Crystal & Symmetry & Theory & Remark & Result \\
\hline
Ir$_3$PdSn$_4$ & P2$_1$/c & DFT (LDA) & - & cell volume 605.1 Å³; number of atoms in the cell 32 \\
cubic K$_2$Sn$_2$O$_3$ & - & r2SCAN+rVV10 & - & unit cell volume 567.3 Å³; number of formula units Z 4 \\
Na$_4$SiGeO$_6$ & Cm & PET-OMat-S (machine-learned potential) & - & volume of the unit cell 332.7 Å³; number of formula units Z 2; volume per atom 13.86 Å³ \\
EuMnO$_2$ & R-3m & DFT-PBE & not the ground state & conventional cell volume (hexagonal axes) 162.8 Å³; number of atoms in the cell 12 \\
Na$_2$HgSiS$_4$ & I-4 & DFT (r2SCAN) & - & volume of the unit cell (16 atoms) 390.2 Å³ \\
K$_3$Ir$_2$O$_6$F$_3$ & R-3c & DFT (r2SCAN) & - & volume of the conventional unit cell (hexagonal axes, 84 atoms) 1296 Å³ \\
ZrW$_2$O$_8$ & P2$_1$3 & hybrid DFT (HSE06) & - & unit cell volume (Z = 4) 778.4 Å³ \\
low cristobalite (SiO$_2$) & - & DFT-PBE & - & unit cell volume (12 atoms) 184.3 Å³ \\
Pb$_2$SSe & P4/mmm & LAK & - & cell volume V 118.9 Å³; number of formula units Z 1 \\
BaPt$_4$In & F-43m & DFT (r2SCAN) & - & conventional cell volume (Z = 4) 473.8 Å³ \\
rock-salt PbTe & Fm-3m & r2SCAN+rVV10 & - & volume of the unit cell (8 atoms) 273.5 Å³; volume per atom 34.19 Å³ \\
TiSiC$_2$ & P6$_3$mc & DFT-PBEsol & - & volume of the conventional unit cell 92.73 Å³; number of formula units Z 2 \\